rhombohedral KYS2 (potassium yttrium sulfide) (R-3m) | WC | calculated smallest direct gap: 2.843 eV
tetragonal SnP2O4F5 (P4/nnc), window: 120 400 | r2SCAN+rVV10 | strongest Raman line between 120 and 400 cm⁻¹: 153 cm⁻¹ | scattering efficiency of the strongest Raman line between 120 and 400 cm⁻¹: 46.6 10⁻⁹ per cm and steradian | scattering efficiency of all the Raman lines between 120 and 400 cm⁻¹, longitudinal ones aside: 108.0 10⁻⁹ per cm and steradian | share of the strongest Raman line between 120 and 400 cm⁻¹ in the spectrum's area: 19 % | highest vibration at Γ, without the longitudinal shift: 1211 cm⁻¹
NaNO3 (R32) | DFT-PBE | static permittivity: 6; vs observed: NaNO3 (R-3c): static permittivity = 5.2 (293 K)
rhombohedral LiI3 (lithium iodide) (R32) | r2SCAN+D4 | holes' least distance to the next band, among the states near their edge: 0.00 eV | hole mass in the lightest direction: 0.91 mₑ | hole mass in the heaviest direction: 2.77 mₑ | holes' distance to the next band at their edge: 0.11 eV | limited density-of-states mass of the electrons: 2.06 mₑ